* B2 GdCu: r2SCAN largest on-site spin moment (sphere-integrated) 7.19 Bohr magnetons